- Ru-Pd compound RuPd$_{5}$ (space group P$\bar{6}$2m, no. 189): LDA unit cell volume (6 atoms) 84.28 Å³
- tungsten (space group Cccm, no. 66): SOGGA unit cell volume 192.2 Å³, number of atoms in the cell 12